| formula | space group | theory | result |
|---|---|---|---|
| GaCo₄Mn₃(001) surface | I4/mmm, No. 139 | r²SCAN | DFT-r2SCAN adsorption energy of atomic carbon 0.929 eV; r2SCAN-calculated adsorption energy E_ads for CH₃ 0.44 eV; r2SCAN adsorption energy of C relative to that of CH₃ 0.49 eV |
| Cu₂BaO₄ | Cmmm, No. 65 | HSE | computed Eg^dir 3.03 eV |
| Sc₂Ba₂Sb₂P | I4/mmm, No. 139 | r2SCAN+rVV10 | ρλ along the worst axis 61.8 ×10⁻¹⁶ Ω m² |
| DyKSiSe₄ | P2₁, No. 4 | r2SCAN+rVV10 | Vzz at the K nucleus 0.87 ×10²¹ V/m²; K quadrupolar asymmetry parameter ηQ 0.37; magnitude of CQ(K) 1.27 MHz; highest ν_NQR(K) 0.648 MHz; Vzz at the Si nucleus -0.82 ×10²¹ V/m²; Si quadrupolar asymmetry parameter ηQ 0.70 |